Computed values

- trigonal Hf3Ta2WN6 (#156): PBEsol volume of the conventional unit cell 129.2 Å³, number of formula units Z 1
- orthorhombic NaAl2 (#74): r2SCAN volume of the conventional unit cell (12 atoms) 266.3 Å³, volume per atom 22.19 Å³
- trigonal Li2SrSe2 (#164): r2SCAN volume of the conventional unit cell 116.0 Å³, number of formula units Z 1
- cubic Co4AlFe3 (#229): PET-OMat-S (machine-learned potential) volume of the conventional unit cell (16 atoms) 185.2 Å³
- tetragonal Ga2Al2B3As7 (#119): r2SCAN+rVV10 volume of the conventional unit cell (28 atoms) 520.2 Å³
- rhombohedral KPuI6 (#148): r2SCAN+rVV10 volume of the conventional unit cell (hexagonal axes) 1074 Å³, number of formula units Z 3
- tetragonal Mg14NiCoO16 (#123): r2SCAN+U volume of the conventional unit cell 297.6 Å³, number of atoms in the cell 32, volume per atom 9.300 Å³
- trigonal HfZrTiN3 (#156): PBEsol volume of the conventional unit cell (Z = 2) 131.1 Å³
- trigonal PbRh2S6 (#162): PBEsol volume of the conventional unit cell (9 atoms) 168.4 Å³
- monoclinic C2CuN2Se2 (#12): r2SCAN+D3(BJ) volume of the conventional unit cell 247.7 Å³, number of formula units Z 2, volume per atom 17.69 Å³
- monoclinic CaAu2ZrS4 (#7): PBEsol volume of the conventional unit cell 352.5 Å³, number of formula units Z 2
- monoclinic ordered Mg0.6Hg0.4Se (#5): r2SCAN volume of the conventional unit cell 549.8 Å³, number of atoms in the cell 20, volume per atom 27.49 Å³
- cubic K6Na2OSe (#225): r2SCAN volume of the conventional unit cell (Z = 4) 1687 Å³
- CsKH6GeO6 (R3): SCAN volume of the conventional unit cell (hexagonal axes) 497.5 Å³, number of formula units Z 3, volume per atom 11.06 Å³
- tetragonal V5Cu (#123): r2SCAN volume of the conventional unit cell (6 atoms) 78.13 Å³
- orthorhombic SrV2O4 (#59): r2SCAN volume of the conventional unit cell (Z = 4) 354.2 Å³
- monoclinic MnSn3Br6Cl2 (#12): r2SCAN+U+rVV10 volume of the conventional unit cell (Z = 2) 751.9 Å³
- cubic MgS2 (#205): PBEsol volume of the conventional unit cell (12 atoms) 222.9 Å³
- orthorhombic Pd2PtBi (#51): r2SCAN volume of the conventional unit cell 279.4 Å³, number of atoms in the cell 16
- cubic K2NaSb (#216): mBEEF volume of the conventional unit cell (16 atoms) 534.7 Å³
- WC-type MoP: PBEsol volume of the conventional unit cell (Z = 1) 28.29 Å³
- rhombohedral YAlN2 (#166): PW91 volume of the conventional unit cell (hexagonal axes, 12 atoms) 139.9 Å³
- monoclinic In2Al5GaAs5N3 (#6): PBEsol volume of the conventional unit cell (16 atoms) 293.6 Å³
- monoclinic MnGa35N36 (#8): r2SCAN volume of the conventional unit cell 1640 Å³, number of formula units Z 2